Calculated properties

formula, space group, functional, result
MoTaSe2Te2, #156, optB88-vdW, unit-cell volume 147.4 Å³; number of formula units Z 1
Pd3SnTe2Se6, #1, PET-OMAD-S (machine-learned potential), conventional cell volume (Z = 1) 258.6 Å³
CoLaGe3, #107, GGA-PBE, unit cell volume (Z = 2) 189.3 Å³
B2 RhGa, Pm-3m, LDA, unit cell volume 26.18 Å³; number of atoms in the cell 2
Mo11N16, #166, r²SCAN, "unit-cell volume (hexagonal axes, Z = 3) 806.8 Å³"
YCuMnTe3, Cmcm, rVV10, unit-cell volume (24 atoms) 681.2 Å³
TlHgKTe, #216, r²SCAN, cell volume 544.4 Å³; number of formula units Z 4; volume per atom 34.02 Å³
LiNaTe, #216, rSCAN, unit cell volume (Z = 4) 338.4 Å³
AlB2-type HfB2, -, GGA-PBE, cell volume V 29.97 Å³; number of atoms in the cell 3
W5Ge3, #140, PET-OMat-S (machine-learned potential), unit cell volume (32 atoms) 495.8 Å³; volume per atom 15.49 Å³
Ir3Ti2, #139, r²SCAN, conventional cell volume 148.5 Å³; number of formula units Z 2
SnZnMgO4, #74, PET-OMAD-S (machine-learned potential), unit cell volume (Z = 4) 328.4 Å³; volume per atom 11.73 Å³
RhSr2H5, #129, r²SCAN+rVV10, cell volume (Z = 2) 216.8 Å³
AlMg16Sr32P31, #8, LAK, conventional cell volume (160 atoms) 4386 Å³
PbAuPr, #194, r²SCAN, cell volume V (Z = 2) 161.0 Å³
ZrS, #129, r²SCAN, unit cell volume (Z = 2) 71.96 Å³